Computed values

| compound | symmetry | theory | reflection dip wavelength λ_dip [nm] | dip reflectivity R_dip [%] |
|---|---|---|---|---|
| BaSr3Au | Pm-3m | r2SCAN | 440 | 47 |
| Sr2Au3In4Ga | P-4m2 | r2SCAN | 440 | 47 |
| InRh4Zr3 | No. 51 | r2SCAN | 600 | 40 |
| Mg3AgSe4 | No. 221 | r2SCAN | 550 | 7 |
| SnAl3In2Sr5 | No. 187 | r2SCAN | 400 | 49 |
| Sc5O5N | C2/m | r2SCAN | 440 | 3 |
| Ta3ZrC4 | No. 221 | r2SCAN | 460 | 26 |
| PtPd4Sc5 | No. 123 | r2SCAN | 440 | 18 |
| FeTa3Zr2 | No. 194 | r2SCAN | 420 | 51 |
| VTi | No. 129 | r2SCAN | 460 | 47 |
| In3Cu3Ba | No. 59 | r2SCAN | 550 | 53 |
| TiWMn2 | Fm-3m | r2SCAN | 450 | 60 |
| SnAgYCa | No. 216 | r2SCAN | 550 | 43 |
| ScHf3Pt12 | P4/mmm | r2SCAN | 530 | 53 |
| ZnAuCaSi2 | No. 119 | r2SCAN | 620 | 43 |
| Ag5Th | No. 216 | r2SCAN | 550 | 56 |
| GaPdNiZr | No. 216 | r2SCAN | 700 | 39 |
| La2Ru3B5 | C2 | r2SCAN | 410 | 44 |
| CuFe3Zr3Ge2 | No. 189 | r2SCAN | 670 | 48 |
| platinum dialuminide | No. 62 | r2SCAN | 530 | 46 |
| MgSc2Si2 | No. 127 | r2SCAN | 410 | 43 |
| LaMgPt2Ga2 | P-3m1 | r2SCAN | 460 | 38 |
| SnZn2Au4Ca | No. 166 | r2SCAN | 610 | 71 |
| InScLa | No. 129 | r2SCAN | 520 | 46 |